First-principles data

crystal & space group & case & functional & remark & result \\
\hline
CuGdO2 & P63/mmc & -3% biaxial strain in the (0001) plane, other dimensions held & DFT (PBEsol) & - & minimum optical phonon frequency ω_min at the Γ point (imaginary modes negative) 16.07 1/cm \\
Cu4MnHoP3 & Pnma & - & DFT (r2SCAN) & - & average Bader volume per Ho atom 15.0 Å3; average Bader volume per Mn atom 11.1 Å3; average Bader volume per Cu atom 11.7 Å3; average Bader volume per P atom 18.2 Å3 \\
amorphous As28Ge23Se32S17 & - & - & r2SCAN+rVV10 & a learned potential made the glass & harmonic specific heat at 500 K 0.355 kJ/(kg K); harmonic specific heat at 600 K 0.358 kJ/(kg K) \\
marcasite-type copper diselenide (010) on top of orthorhombic Gd3NbO7(010) & - & - & r2SCAN+rVV10 & this method failed a lab check: work of separation & work of separation per unit area 0.57 J m⁻² \\